{"compound": "BaCaSi", "space_group": "Pnma", "method": "DFT-PBE", "unit cell volume [Å³]": 397.0, "number of formula units Z": 4, "volume per atom [Å³]": 33.08}
{"compound": "Ta3Nb2W3", "space_group": "Immm", "method": "DFT-PBEsol", "volume of the conventional unit cell [Å³]": 267.9, "number of formula units Z": 2}
{"compound": "HfVSe2Te2", "space_group": "P3m1", "method": "rev-vdW-DF2", "conventional cell volume (12 atoms) [Å³]": 298.0}
{"compound": "PRhF6", "space_group": "R-3", "method": "SevenNet-0 (machine-learned potential)", "conventional cell volume (hexagonal axes) [Å³]": 308.3, "number of atoms in the cell": 24}